First-principles data

Formula & Symmetry & Functional & Result \\
\hline
triclinic Br1 Cl2 In1 & P1̄ & r2SCAN+rVV10 & average Bader volume of In 14.0 Å³; average Bader volume of Br 35.4 Å³; average Bader volume of Cl 30.9 Å³ \\
L21 Fe₂TiSn & - & r²SCAN & avg. on-site spring constant k of Fe 137 N/m; avg. on-site spring constant k of Ti 133 N/m; avg. on-site spring constant k of Sn 189 N/m \\
FeCo5Ni12 & Cmmm & r²SCAN & plasma frequency ωp 6.23 eV; Fermi velocity vF (rms) 4.45 ×10⁵ m/s; electrical resistivity times electron MFP 8.11 ×10⁻¹⁶ Ω m²; smallest principal plasma frequency 6.00 eV; largest principal plasma frequency 6.40 eV; ρλ product along the best axis 7.26 ×10⁻¹⁶ Ω m² \\
rhombohedral Cs2 O6 Sr1 Te2 & R3̄m & r²SCAN & magnitude of the O quadrupole coupling constant 6.41 MHz; highest nuclear quadrupole resonance frequency of oxygen 1.91 MHz \\